First-principles data

PET-MAD-S 1.6 (machine-learned potential) run on As3 Bi1 S7 Sn1 in Cm finished: cell volume V = 584.5 Å³, number of formula units Z = 2
r2SCAN+D4 run on As1 In8 P7 in P3m1 finished: conventional cell volume = 413.2 Å³, number of formula units Z = 1
SCAN run on cubic CsPbF3 in Pm-3m finished: unit cell volume = 109.8 Å³, number of formula units Z = 1
PET-OMat-S (machine-learned potential) run on Cd1 In2 Pd3 Y3 in Amm2 finished: volume of the conventional unit cell (Z = 2) = 397.4 Å³
r2SCAN run on InBS3 in Cc finished: unit cell volume = 383.0 Å³, number of atoms in the cell = 20
r2SCAN run on Ru3 Si2 V1 in P4/mmm finished: unit-cell volume = 76.26 Å³, number of formula units Z = 1
PBEsol run on Al1 C2 In1 Zr4 in P-6m2 finished: cell volume V = 139.7 Å³, number of atoms in the cell = 8, volume per atom = 17.47 Å³
MS-B86bl run on Ga1 Ti3 in Pm-3n finished: unit cell volume = 130.8 Å³, number of atoms in the cell = 8